Within RPBE, HfO [P-62m] (compare: mixture) is found to have a GGA-RPBE atomic volume of 12.99 Å3/atom and a RPBE enthalpy of formation ΔH$_{f}$ at 0 K of -2.322 eV/atom.